Within r2SCAN+rVV10, monoclinic ZrSe₂S in P2₁/m is found to have a rigidity modulus of 23.5 GPa, a modulus of elasticity in tension of 59.0 GPa, a Poisson coefficient of 0.26, a crystallographic density Dx of 5.13 g cm⁻³, an incompressibility K of 36.1 GPa and a universal anisotropic index of 2.6.
Sn on In's site in CdIn4As4S in R3m (site 3a at 0 0 0.6, in the growth that favours it most) was studied in r2SCAN+rVV10 with HSE06 band edges (remark: Its formation energy is below zero at every Fermi level, so either the crystal takes up this defect in bulk, or a competing phase that would limit it isn't listed), where its formation energy at the VBM for charge state +1 equals -0.67 eV and its formation energy at the VBM for charge state 0 equals -0.20 eV.
Within DFT-r2SCAN, monoclinic thallium copper fluoride TlCuF₅ in C2/c is found to have a hull distance of 35 meV atom⁻¹, a cohesion energy of 3.38 eV atom⁻¹, a crystallographic density Dx of 5.97 g cm⁻³ and a formation energy with SOC of -1.878 eV atom⁻¹.
rhombohedral zirconium tungsten carbide Zr₂W₂C₃ in R3̄m was studied in MS-B86bl, where its mean density of states in a window of roughly ±0.2 eV centred on EF equals 0.359 states/eV per atom.
Within DFT-r2SCAN, rhombohedral nickel silver silicide Ni₂AgSi₄ in R3̄m is found to have an occupation n_3d per Ni atom of 8.9, a band center ε_3d − EF of occupied Ni states of -3.48 eV, an occupation n_4d per Ag atom of 9.7, a band center ε_4d − EF of occupied Ag states of -5.33 eV, an occupation n_3p per Si atom of 2.9 and a band center ε_3p − EF of occupied Si states of -4.59 eV.
monoclinic Ca₃AuSn₃ intermetallic in C2/m was studied in DFT-r2SCAN, where its occupation n_5d per Au atom equals 9.7, its band center ε_5d − EF of occupied Au states equals -4.92 eV, its occupation n_5s per Sn atom equals 1.6, its band center ε_5s − EF of occupied Sn states equals -7.43 eV, its occupation n_5p per Sn atom equals 3.6 and its band center ε_5p − EF of occupied Sn states equals -2.27 eV.
Within MACE-MPA-0+D3(BJ) (machine-learned potential), monoclinic ZrO2 in P21/c (-1.5% uniaxial strain along [001]) is found to have an energy difference ΔE with respect to the unstrained lattice of 1.349 meV atom⁻¹ and a σ (uniaxial, tension positive) of -2.343 GPa.
Within r2SCAN+U, Rb2CrSnF6 in C2/m is found to have a hull distance of 160 meV atom⁻¹, a crystallographic density Dx of 4.29 g cm⁻³ and a formation energy with SOC of -2.703 eV atom⁻¹.
Within rev-vdW-DF2, orthorhombic GaSF in Amm2 (remark: doubtful: two programs disagree under rev-vdW-DF2) is found to have a volume of 19 Å3/atom.
zircon-type TbVO₄ was studied in MS2 (remark: 4f levels left out), where its calculated minimum direct band gap equals 3.24 eV.
Within DFT-HSE06, orthorhombic rubidium iron fluoride Rb₂FeF₅ in Pnma is found to have a calculated minimum direct band gap of 5.24 eV.
Within DFT-HSE06, a Cd-on-Al substitution (Cd_Al) in tetragonal iron aluminum boride FeAl₂B₂ in P4/mbm (1/16 substitution) is found to have a mean density of states in a window of roughly ±0.4 eV centred on EF of 0.183 states/eV per atom, a degree of spin polarisation around EF of -20.18 %, a net spin magnetisation per cell of 9.673 Bohr magnetons and a max. atomic spin moment ms of 1.687 Bohr magnetons.